First-principles data

tetragonal ZrMoN [P4/nmm], -1% [110] uniaxial strain; PBEsol+DMFT; largest local d moment surviving at long times in the paramagnet: 0.094 μB; maximum instantaneous local moment of a d shell: 1.736 μB; quasiparticle mass enhancement: 1.073
orthorhombic NaMnUSe₄ [Imma]; r²SCAN+rVV10; maximum ρλ over the transport axes: 227 ×10⁻¹⁶ Ω m²; current spin polarization: 100 %